compound, space group, method, result
trigonal CePuPBr2, P3m1, r²SCAN+rVV10, average atomic basin volume of cerium from Bader analysis 21.4 Å3; average atomic basin volume of plutonium from Bader analysis 22.1 Å3; average atomic basin volume of phosphorus from Bader analysis 28.7 Å3; average atomic basin volume of bromine from Bader analysis 36.7 Å3
trigonal Nd2ONBr, P3m1, DFT-r2SCAN, average atomic basin volume of neodymium from Bader analysis 18.9 Å3; average atomic basin volume of oxygen from Bader analysis 15.0 Å3; average atomic basin volume of nitrogen from Bader analysis 18.3 Å3; average atomic basin volume of bromine from Bader analysis 33.8 Å3
orthorhombic Ga3Te3I, Pnma, r²SCAN+rVV10, average atomic basin volume of gallium from Bader analysis 18.4 Å3; average atomic basin volume of tellurium from Bader analysis 41.0 Å3; average atomic basin volume of iodine from Bader analysis 46.9 Å3
hexagonal LaZnTl, P6_3/mmc, DFT-r2SCAN, average atomic basin volume of lanthanum from Bader analysis 24.6 Å3; average atomic basin volume of zinc from Bader analysis 21.1 Å3; average atomic basin volume of thallium from Bader analysis 32.9 Å3